Crystal & Space group & Theory & Remark & Result \\
\hline
monoclinic BaAu$_2$SnS$_2$Se$_2$ & C2 & PBEsol & - & unit cell volume (Z = 2) 427.9 Å³ \\
trigonal BaIrSnO$_6$ & P312 & HSE06 & not the ground state & unit cell volume 141.5 Å³; number of atoms in the cell 9 \\
MgRuIrSb & P4/nmm & r²SCAN & - & unit cell volume 124.2 Å³; number of formula units Z 2 \\
LaN$_{2}$Sc & P4/nmm & r²SCAN & - & unit cell volume (8 atoms) 125.1 Å³ \\